Formula & Symmetry & Theory & Remark & Result \\
\hline
Nb₂MgN₄ & Fd3̄m, cubic & r2SCAN & - & cell volume V 681.0 Å³; number of atoms in the cell 56; volume per atom 12.16 Å³ \\
CsCl-type RuSi & Pm3̄m, cubic & r2SCAN & - & cell volume V 24.72 Å³; number of formula units Z 1 \\
Rb₂FeO₅P & Cc, monoclinic & r²SCAN+U & - & cell volume V 650.9 Å³; number of formula units Z 4; volume per atom 18.08 Å³ \\
AsTe₂ & P3̄m1, trigonal & r²SCAN+rVV10 & - & cell volume V (3 atoms) 82.71 Å³ \\
BaPt2Al4Sn & P4mm & r2SCAN & - & cell volume V (8 atoms) 167.8 Å³; volume per atom 20.97 Å³ \\
InCsS₂ & I4/mcm, tetragonal & r2SCAN & - & cell volume V (Z = 4) 490.9 Å³ \\
PtCePO & P4/nmm, tetragonal & r2SCAN & - & cell volume V (8 atoms) 130.8 Å³ \\
Mn₂Ag₂NiO₆ & R3̄, rhombohedral & HSE06 & not the ground state & cell volume V (hexagonal axes, Z = 3) 380.0 Å³ \\
NbTaSnO₆ & Cm, monoclinic & r2SCAN & - & cell volume V (Z = 2) 267.5 Å³; volume per atom 14.86 Å³ \\
Zn₂MgSeTe₂ & Imm2, orthorhombic & PBEsol & - & cell volume V (Z = 2) 329.8 Å³ \\
Ta7Co6 & R-3m & MACE-MPA-0 (machine-learned potential) & - & cell volume V (hexagonal axes, 39 atoms) 561.9 Å³ \\
In₃CuTe₅ & P2₁, monoclinic & r²SCAN+rVV10 & - & cell volume V 594.2 Å³; number of formula units Z 2 \\